Calculated properties

formula	symmetry	system	theory	remark	result
BaAl$_2$O(BO$_3$)$_2$	R32, #155	silicon-for-boron substitution	DD-RSH-CAM	-	transition level above valence band (+1/0) 5.32 eV; transition level below conduction band (+1/0) 3.92 eV; transition level above valence band (0/-1) 6.87 eV; transition level below conduction band (0/-1) 2.38 eV
chalcopyrite Ga2AsP	I-42d	Mg on Ga's site	HSE06	-	transition level above valence band (0/-1) 0.04 eV; transition level below conduction band (0/-1) 2.02 eV
Sr2AlNbO6	Fm-3m	Sr vacancy	r2SCAN with HSE06 band edges	further charges may be stable	transition level above valence band (+2/-1) 0.25 eV; transition level below conduction band (+2/-1) 4.27 eV; transition level above valence band (-1/-2) 0.49 eV; transition level below conduction band (-1/-2) 4.02 eV
BaTa$_2$O$_6$	P$\bar{3}$1m, #162	dysprosium-for-barium substitution	r2SCAN with HSE06 band edges	4f levels left out	transition level above valence band (+1/0) 4.38 eV; transition level below conduction band (+1/0) 1.56 eV; transition level above valence band (-1/-3) 4.85 eV; transition level below conduction band (-1/-3) 1.08 eV
AgScS$_2$	P$\bar{3}$m1, #164	native silver interstitial	DD-RSH-CAM	-	transition level above valence band (+1/0) 2.20 eV; transition level below conduction band (+1/0) 0.01 eV
PtO2	P63mc	interstitial Li	r2SCAN+rVV10 with HSE06 band edges	further charges may be stable	transition level above valence band (+1/0) 2.60 eV; transition level below conduction band (+1/0) 0.45 eV
tetragonal As$_2$O$_5$	-	germanium-for-arsenic substitution, site 4a: 0.1 0.1 0	r2SCAN with HSE06 band edges	-	transition level above valence band (0/-1) 1.52 eV; transition level below conduction band (0/-1) 2.16 eV
Ca2SnO4	Pbam	interstitial Sn	r2SCAN with HSE06 band edges	further charges may be stable	transition level above valence band (+4/+3) 2.51 eV; transition level below conduction band (+4/+3) 1.98 eV; transition level above valence band (+3/+2) 2.69 eV; transition level below conduction band (+3/+2) 1.80 eV; transition level above valence band (+2/+1) 3.22 eV; transition level below conduction band (+2/+1) 1.28 eV
BaGaAlTe$_4$	P4/nbm, #125	silicon-for-gallium substitution	r2SCAN+rVV10 with HSE06 band edges	-	transition level above valence band (+1/0) 1.55 eV; transition level below conduction band (+1/0) 0.12 eV
AgCuZnSiTe$_4$	I$\bar{4}$, #82	chromium-for-zinc substitution	r2SCAN+rVV10 with HSE06 band edges	further charges may be stable	transition level above valence band (0/-1) 0.70 eV; transition level below conduction band (0/-1) 0.28 eV
Rb2WO4	C2/m	O vacancy, site 4i at 0.17 0 0.63	r2SCAN with HSE06 band edges	-	transition level above valence band (+2/0) 3.04 eV; transition level below conduction band (+2/0) 3.13 eV
Ba$_4$Ga$_2$O$_7$	P2$_1$/c, #14	nitrogen-for-oxygen substitution, site 2a: 0 0 0	r2SCAN with HSE06 band edges	-	transition level above valence band (+3/+2) 1.17 eV; transition level below conduction band (+3/+2) 3.88 eV; transition level above valence band (0/-1) 2.16 eV; transition level below conduction band (0/-1) 2.88 eV
alpha-Al$_2$O$_3$	R$\bar{3}$c, #167	defect pair of an oxygen monovacancy and a hafnium-for-aluminum substitution	HSE06	-	transition level above valence band (+3/+2) 2.57 eV; transition level below conduction band (+3/+2) 5.54 eV; transition level above valence band (+2/+1) 3.32 eV; transition level below conduction band (+2/+1) 4.79 eV; transition level above valence band (+1/0) 5.46 eV; transition level below conduction band (+1/0) 2.65 eV
KAgHfTe$_2$Se	P2$_1$/m, #11	aluminum-for-hafnium substitution	HSE06	-	transition level above valence band (0/-1) 0.03 eV; transition level below conduction band (0/-1) 0.59 eV
Cs$_2$UO$_2$(P$_2$O$_7$)	Pmmn, #59	carbon-for-oxygen substitution, Wyckoff site 2b, x = 0.25, y = 0.75, z = 0.09	r2SCAN with HSE06 band edges	further charges may be stable	transition level above valence band (+2/+1) 0.82 eV; transition level below conduction band (+2/+1) 3.53 eV; transition level above valence band (+1/0) 1.95 eV; transition level below conduction band (+1/0) 2.40 eV
LaAlO$_3$	Cmcm, #63	silicon-for-aluminum substitution, Wyckoff position 8g (0.13, 0.79, 0.25)	HSE06	-	transition level above valence band (+1/-1) 5.58 eV; transition level below conduction band (+1/-1) 0.51 eV
ZrSiO4	I41/amd	P on Si's site next to Y on Zr's site	HSE06	-	transition level above valence band (+1/0) 0.04 eV; transition level below conduction band (+1/0) 6.42 eV; transition level above valence band (0/-2) 5.85 eV; transition level below conduction band (0/-2) 0.61 eV
Sc6TeO12	R-3	interstitial Te	HSE06	-	transition level above valence band (+6/+4) 2.05 eV; transition level below conduction band (+6/+4) 3.35 eV; transition level above valence band (+4/+2) 2.52 eV; transition level below conduction band (+4/+2) 2.89 eV
Ba3Zr2O7	I4/mmm	Nb on Zr's site	HSE06	further charges may be stable	transition level above valence band (+1/0) 3.77 eV; transition level below conduction band (+1/0) 0.91 eV; transition level above valence band (0/-1) 4.51 eV; transition level below conduction band (0/-1) 0.17 eV
zinc blende CdTe	F$\bar{4}$3m, #216	defect pair of a phosphorus-for-tellurium substitution and a silver-for-cadmium substitution	HSE06	the host may rearrange around Ag_Cd–P_Te(0)	transition level above valence band (+2/0) 0.19 eV; transition level below conduction band (+2/0) 1.32 eV; transition level above valence band (0/-1) 0.54 eV; transition level below conduction band (0/-1) 0.97 eV
Cu$_2$ZnSiS$_4$	Pmn2$_1$, #31	zinc-on-copper antisite	HSE06	further charges may be stable	transition level above valence band (+1/-1) 2.48 eV; transition level below conduction band (+1/-1) 0.19 eV
CaZn$_2$As$_2$	P$\bar{3}$m1, #164	lanthanum-for-calcium substitution	r2SCAN with HSE06 band edges	-	transition level above valence band (+1/0) 1.27 eV; transition level below conduction band (+1/0) 0.01 eV
beta-HfMo$_2$O$_8$	-	oxygen monovacancy, Wyckoff position 8f (0.13, 0.46, 0.66)	DD-RSH-CAM	further charges may be stable	transition level above valence band (+2/+1) 2.95 eV; transition level below conduction band (+2/+1) 2.60 eV
CaF2	Fm-3m	O on F's site	DD-RSH-CAM	-	transition level above valence band (0/-1) 7.52 eV; transition level below conduction band (0/-1) 5.82 eV
anosovite-type Ta$_3$N$_5$	-	phosphorus-for-nitrogen substitution, Wyckoff position 8f (0, 0.31, 0.07)	r2SCAN with HSE06 band edges	further charges may be stable	transition level above valence band (+4/0) 1.77 eV; transition level below conduction band (+4/0) 0.46 eV
Pb$_3$GeO$_5$	P2$_1$, #4	germanium monovacancy	r2SCAN with HSE06 band edges	-	transition level above valence band (+3/+2) 0.75 eV; transition level below conduction band (+3/+2) 2.55 eV; transition level above valence band (-1/-2) 1.35 eV; transition level below conduction band (-1/-2) 1.96 eV; transition level above valence band (-2/-4) 1.68 eV; transition level below conduction band (-2/-4) 1.63 eV
Si$_2$(CN$_2$)N$_2$	Aea2, #41	interstitial tungsten	DD-RSH-CAM	-	transition level above valence band (+4/+3) 0.52 eV; transition level below conduction band (+4/+3) 6.94 eV; transition level above valence band (+3/+2) 1.48 eV; transition level below conduction band (+3/+2) 5.98 eV; transition level above valence band (+2/+1) 2.15 eV; transition level below conduction band (+2/+1) 5.31 eV
Cu$_2$SiSe$_3$	Cc, #9	fluorine-for-selenium substitution, site 4a: 0.38 0.42 0.12	HSE06	-	transition level above valence band (+1/-1) 0.95 eV; transition level below conduction band (+1/-1) 0.45 eV
Ba$_2$LaTaO$_6$	C2/m, #12	chromium-for-tantalum substitution	r2SCAN with HSE06 band edges	-	transition level above valence band (+1/0) 1.50 eV; transition level below conduction band (+1/0) 3.59 eV; transition level above valence band (0/-1) 2.03 eV; transition level below conduction band (0/-1) 3.07 eV; transition level above valence band (-1/-2) 2.72 eV; transition level below conduction band (-1/-2) 2.38 eV
Cd3ZnTe4	P-43m	Te on Zn's site	DD-RSH-CAM	-	transition level above valence band (-1/-2) 1.69 eV; transition level below conduction band (-1/-2) 0.43 eV
PtI$_3$	C2/c, #15	selenium-for-iodine substitution, Wyckoff position 8f (0.14, 0.1, 0.12)	r2SCAN+rVV10 with HSE06 band edges	-	transition level above valence band (0/-1) 0.72 eV; transition level below conduction band (0/-1) 0.28 eV
paratellurite (TeO$_2$)	-	interstitial copper	r2SCAN with HSE06 band edges	-	transition level above valence band (+3/+2) 0.23 eV; transition level below conduction band (+3/+2) 3.93 eV; transition level above valence band (+2/+1) 1.48 eV; transition level below conduction band (+2/+1) 2.68 eV; transition level above valence band (+1/-1) 2.86 eV; transition level below conduction band (+1/-1) 1.30 eV